formula, space group, functional, m*_DOS (electrons) [mₑ], conduction-band effective DOS at 300 K [cm^-3], energy distance to the next-lowest conduction band with the same spin orientation [eV], hole effective mass mh* [mₑ], density-of-states mass md* for holes [mₑ], effective valence band density of states (300 K) [cm^-3]
MnNa₆S₄, P6₃mc, DFT-r2SCAN, 0.36, 5.4e+18, 0.75, 8.4, 7.5, 5.1e+20